DFT results

Nb₄Ru₅Zn in P4/mmm, (101) slab, 12.3 Å film | DFT-r2SCAN | work function φ: 3.90 eV
Mg₂YCu₂Ge₂ in R3̄m, (112̄0) slab, 8.4 Å film | DFT-HSE06 | work function φ: 3.81 eV
Sr₂CaMg in P4mm, (101) slab, Ca-terminated, with Sr beneath | DFT-r2SCAN | work function φ: 2.83 eV
Cr₄TcMn₅H₁₀ in P4/m, (310) slab | DFT-r2SCAN | work function φ: 4.05 eV
NiI₃ in R3̄, atomically thin sheet, 2 layers | r2SCAN+D3(BJ) | work function φ: 5.89 eV
Mn3Co4Ga in I4/mmm, (101) surface, ending in half a plane of Co over Ga | DFT-r2SCAN | work function φ: 4.58 eV
RuB (ruthenium monoboride) in I4₁md, (110) slab, 6.0 Å film | DFT-HSE06 | work function φ: 4.21 eV
Y₅PTe₅ in C2/m, (001) slab, terminated by a half layer of Te, with Te and Y beneath | r2SCAN+rVV10 | work function φ: 4.22 eV
rocksalt scandium bismuthide, (110) slab, terminated by a half layer of ScBi, with ScBi beneath | r2SCAN+rVV10 | work function φ: 4.24 eV
Ba4Al5 in P63/mmc, (10-11) surface, ending in Ba over Al (out of 3 Al), Ba, Al, Al, Ba, 2 Al (out of 3 Al) and Ba | DFT-r2SCAN | work function φ: 2.12 eV
NdAgPb in P6₃mc, (0001) slab, terminated by a half layer of Nd, with Ag beneath | DFT-r2SCAN | work function φ: 2.29 eV
LaAlSi₂ in P3̄m1, (101̄2) slab | DFT-r2SCAN | work function φ: 3.47 eV